Simulation summary

[r2SCAN+U] monoclinic FeAsO₄: bulk over shear modulus = 2.02, longitudinal sound speed = 5.63 km/s, transverse sound speed = 3.07 km/s, mean sound speed = 3.43 km/s, Debye temperature = 439 K, minimum lattice thermal conductivity = 1.2 W/(m K)